Simulation summary

Within PBEsol, a two-dimensional structure of Ge3S4Se2 (on the lattice of Sn3S4Se2) is found to have a conduction band minimum below the vacuum level of 6.01 eV.